[r2SCAN+U] orthorhombic InNiO₃ (space group Cmcm): cell volume V (Z = 4) = 224.6 Å³
[MACE-MPA-0 (machine-learned potential)] TiAl3 (space group Fm-3m): cell volume V (Z = 4) = 265.1 Å³
[DFT-PBE] matlockite-type PrOCl: cell volume V = 113.0 Å³, number of formula units Z = 2
[DFT (r2SCAN)] tetragonal MnYSi (space group P4/nmm): cell volume V (Z = 2) = 115.9 Å³, volume per atom = 19.32 Å³
[r2SCAN+rVV10] trigonal Mo₂SSe₂Te (space group P3m1): cell volume V = 126.7 Å³, number of formula units Z = 1
[DFT-PBEsol] YIrIn (space group C2/m): cell volume V (Z = 4) = 258.7 Å³
[DFT (r2SCAN)] rhombohedral MoWBeZnN₄ (space group R3m): cell volume V (hexagonal axes, 24 atoms) = 225.1 Å³
[MS-B86bl] tetragonal Ni₂HfSi₂ (space group I4/mmm): cell volume V (10 atoms) = 133.5 Å³
[DFT (r2SCAN)] monoclinic Ag₅Pt (space group C2/m): cell volume V = 202.0 Å³, number of atoms in the cell = 12
[SevenNet-0 (machine-learned potential)] orthorhombic FeAs₂ (space group Pnnm): cell volume V = 92.05 Å³, number of formula units Z = 2
[DFT-PBEsol] hcp Zn: cell volume V (2 atoms) = 28.76 Å³, volume per atom = 14.38 Å³
[SG4] In2Ga3AlP6 (space group P-4m2): cell volume V = 260.2 Å³, number of atoms in the cell = 12
[DFT-PBE] Zn2SSe (space group P-4m2): cell volume V = 87.37 Å³, number of formula units Z = 1, volume per atom = 21.84 Å³
[hybrid DFT (HSE06)] rhombohedral NaPF₆ (space group R-3): cell volume V (hexagonal axes) = 343.4 Å³, number of atoms in the cell = 24, volume per atom = 14.31 Å³
[hybrid DFT (HSE06)] tetragonal Cu₇Fe (space group I4/mmm): cell volume V = 196.1 Å³, number of atoms in the cell = 16
[r2SCAN+D3(BJ)-ATM] tetragonal SnY₂La (space group P4/mmm): cell volume V = 121.4 Å³, number of atoms in the cell = 4
[hybrid DFT (HSE06)] tetragonal Ga₃NAs₂ (space group I-4m2): cell volume V = 221.0 Å³, number of atoms in the cell = 12, volume per atom = 18.41 Å³
[DFT-PBEsol] orthorhombic Ti₂Cr₂AgCuS₈ (space group Imm2): cell volume V = 491.7 Å³, number of formula units Z = 2, volume per atom = 17.56 Å³
[DFT (r2SCAN)] cubic Rh₃Sb (space group Pm-3m): cell volume V (4 atoms) = 60.52 Å³, volume per atom = 15.13 Å³
[r2SCAN+rVV10] tetragonal Pd₂O₅S (space group I-42d): cell volume V (32 atoms) = 385.3 Å³
[DFT (r2SCAN)] Zr4CoP (space group P4/mcc): cell volume V (Z = 2) = 222.7 Å³
[DFT (r2SCAN)] monoclinic BaC₂O₄·H₂O (space group C2/m): cell volume V (40 atoms) = 468.0 Å³
[r2SCAN+rVV10] Ag6CdTe4 (space group I-42m): cell volume V = 532.4 Å³, number of atoms in the cell = 22, volume per atom = 24.20 Å³
[WC] B1 GaN: cell volume V = 75.76 Å³, number of atoms in the cell = 8